Computed values

Cu4Y3Si2 (space group C2/m) / r2SCAN / calculated band gap: 0.00 eV
antiperovskite Mg3NBi / r2SCAN / shear modulus (Hill average): 62.54 GPa / Young's modulus (Hill average): 149.6 GPa / elastic constant C11: 146.3 GPa / elastic constant C12: 49.98 GPa / elastic constant C44: 74.52 GPa / highest zone-centre vibration of the computed cell: 434.9 cm⁻¹
CuErS2 (space group Pnma) / r2SCAN+rVV10 (remark: 4f moments left out) / net moment: 0.00 μB per atom
Si1−xGex (x = 0.46875)–Ge heterointerface on a (110) Ge substrate / HSE06 + SOC / electron barrier from the first layer into the second: 0.157 eV / hole barrier from the first layer into the second: -0.330 eV / calculated first layer's gap: 0.889 eV / calculated second layer's gap: 0.716 eV
TiGa4O8 (space group C2/m), H interstitial defect (H(i)), in the growth that favours it most / r2SCAN with HSE06 band edges (remark: further charges may be stable) / formation energy with Fermi level in mid gap: -0.42 eV
PtMgNd (space group P-62m) / r2SCAN / plasma energy (a): 3.0 eV / plasma energy (c): 4.4 eV
SnMg2SrGe (space group I4mm) / r2SCAN / resistivity times mean free path along worst axis: 38.9 ×10⁻¹⁶ Ω m²
Au3Pd12Nb (space group P4/mmm) / r2SCAN / plasma frequency: 3.79 eV / rms Fermi velocity: 3.35 ×10⁵ m/s / resistivity times mean free path: 14.3 ×10⁻¹⁶ Ω m² / lowest plasma frequency: 3.11 eV / highest plasma frequency: 4.08 eV / resistivity times mean free path along best axis: 12.5 ×10⁻¹⁶ Ω m²
HfSrSi3O9 (space group P-6c2), F-on-O substitution (FO), site 12l at 0.09 0.39 0.12, in the growth that favours it most / r2SCAN with HSE06 band edges / formation energy with Fermi level at valence band top (charge +1): -2.86 eV / formation energy with Fermi level at valence band top (charge -1): 7.44 eV
VSr2N3 (space group C2/c), C-on-N substitution (C(N)), site 4e at 0 0.55 0.25 / r2SCAN with HSE06 band edges (remark: further charges may be stable) / zero phonon line (electron capture at charge 0): 1.71 eV / relaxation energy (electron capture at charge 0): 0.40 eV / mean phonon energy (electron capture at charge 0): 73 meV / lower bound on the Huang Rhys factor (electron capture at charge 0): 5.5 / classical barrier to nonradiative capture (electron capture at charge 0): 1.06 eV / emission peak if radiative (electron capture at charge 0): 1.31 eV
CdMgSi2As4 (space group I-4), +2.4% uniaxial strain along [110] / r2SCAN / lattice constant c: 10.65 Å / density: 4.291 g/cm³ / mean distance to the nearest neighbour: 2.430 Å / shortest distance from Mg to its first shell of neighbours: 2.615 Å / longest distance from Mg to its first shell of neighbours: 2.636 Å / mean transverse strain: -0.803 %
Ta6Bi2O19 (space group P63/mcm) / r2SCAN / volume: 12.8 Å³ per atom